First-principles data

LiPd5As [P4/mmm] was studied in SCAN, where its conventional cell volume equals 105.8 Å³ and its number of atoms in the cell equals 7.
Within PET-OMat-S (machine-learned potential), CdIn2SiN4 [I-42m] is found to have a conventional cell volume (Z = 2) of 224.7 Å³ and a volume per atom of 14.04 Å³.
Within MACE-MPA-0 (machine-learned potential), Lu4Si3GeO14 [Pm] is found to have a conventional cell volume (22 atoms) of 279.9 Å³ and a volume per atom of 12.72 Å³.
Within r²SCAN, LuNiSn4 [No. 63] is found to have a conventional cell volume (Z = 4) of 540.7 Å³.
Within SevenNet-l3i5 (machine-learned potential), ZrCo6Ge3Si3 [No. 187] is found to have a conventional cell volume (13 atoms) of 164.4 Å³ and a volume per atom of 12.65 Å³.
Within DFT-LDA, Na2PbBr4 [No. 65] is found to have a conventional cell volume (14 atoms) of 398.0 Å³.
Within r²SCAN, Mg2CdIn [P4/mmm] is found to have a conventional cell volume of 87.72 Å³, a number of formula units Z of 1 and a volume per atom of 21.93 Å³.
Sr3SeTe2 [P-3m1] was studied in PET-OMAD-S (machine-learned potential), where its conventional cell volume (6 atoms) equals 202.9 Å³.